Computed values

We ran r2SCAN on Hf5ON4 (I4/m) and found that its net moment is 0.00 μB per formula unit.